DFT results

When LaNiP in P-6m2 is calculated with r2SCAN, the unit cell volume is 57.48 Å³ and the number of atoms in the cell is 3.
We ran r2SCAN on RbScHf2O6 in P4/mmm and found that its unit cell volume (Z = 1) is 148.0 Å³ and its volume per atom is 14.80 Å³.
We ran rSCAN on NiAl2 in Fm-3m and found that its unit cell volume is 178.2 Å³ and its number of atoms in the cell is 12.
When Ir2B in Pnnm is calculated with r2SCAN, the unit cell volume is 74.23 Å³ and the number of atoms in the cell is 6.
When SrNiGa6 in P4/mmm is calculated with r2SCAN, the unit cell volume (8 atoms) is 146.2 Å³.
We ran r2SCAN+D4 on LiBiSeS in Cmc21 and found that its unit cell volume (Z = 4) is 393.8 Å³.
When RaMoO3 in P4/mmm is calculated with r2SCAN+U, the unit cell volume (5 atoms) is 70.20 Å³.
We ran r2SCAN+rVV10 on KAg in R-3m and found that its unit cell volume (hexagonal axes) is 488.8 Å³, its number of atoms in the cell is 12 and its volume per atom is 40.73 Å³.
When Pd5PtAg2 in Immm is calculated with r2SCAN, the unit cell volume is 246.7 Å³ and the number of formula units Z is 2.
We ran r2SCAN+D4 on Cu2MoSe4 in I-42m and found that its unit cell volume is 328.0 Å³ and its number of formula units Z is 2.
When BaB6 in Pm-3m is calculated with revPBE0, the unit cell volume (7 atoms) is 77.99 Å³.
When V4CrMo5 in Amm2 is calculated with r2SCAN, the unit cell volume (20 atoms) is 283.3 Å³.
When alpha-ZrSi in Pnma is calculated with PET-MAD-S 1.6 (machine-learned potential), the unit cell volume (8 atoms) is 141.6 Å³.
We ran SevenNet-0 (machine-learned potential) on Au5CoSn6 in P-3m1 and found that its unit cell volume (12 atoms) is 270.7 Å³.
When Rh3CuAl2 in P4/mmm is calculated with vdW-DF3-opt1, the unit cell volume is 78.24 Å³, the number of formula units Z is 1 and the volume per atom is 13.04 Å³.
We ran HSE03 on Nb3Al in P4/mmm and found that its unit cell volume is 69.29 Å³, its number of formula units Z is 1 and its volume per atom is 17.32 Å³.